[HSE06 hybrid DFT] SbSBr (space group Pnma): volume of the unit cell = 357.8 Å³, number of formula units Z = 4
[r2SCAN meta-GGA] AcAg₂BSe₄ (space group I222): volume of the unit cell = 368.8 Å³, number of formula units Z = 2, volume per atom = 23.05 Å³
[DFT (PBEsol)] monoclinic GaAlO3 (space group C2/m): volume of the unit cell = 202.0 Å³, number of atoms in the cell = 20
[EAM (force field)] hcp Ag (space group P6₃/mmc): volume of the unit cell = 34.43 Å³, number of atoms in the cell = 2, volume per atom = 17.21 Å³
[DFT (PBEsol)] MgZnO₂ (space group P4̄m2): volume of the unit cell = 47.29 Å³, number of atoms in the cell = 4
[rVV10] SnSe₂ (space group R3̄m): volume of the unit cell (hexagonal axes) = 247.8 Å³, number of atoms in the cell = 9
[r2SCAN meta-GGA] Mn₂Hg₁₅O₃ (space group C2/m): volume of the unit cell = 882.4 Å³, number of atoms in the cell = 40
[SevenNet-l3i5 (machine-learned potential)] Lu2NO (space group P4/mmm): volume of the unit cell (4 atoms) = 51.74 Å³
[MACE-MPA-0 (machine-learned potential)] Sn₄Ge₂STe₅ (space group P3m1): volume of the unit cell (12 atoms) = 364.0 Å³
[DFT (PBEsol)] chalcopyrite CdSnSb₂: volume of the unit cell = 547.8 Å³, number of formula units Z = 4, volume per atom = 34.24 Å³
[r2SCAN meta-GGA] NbAs (space group I4₁md): volume of the unit cell (Z = 4) = 140.6 Å³
[SevenNet-0 (machine-learned potential)] Hg₂Sn₂S₃Te (space group Cm): volume of the unit cell (16 atoms) = 437.0 Å³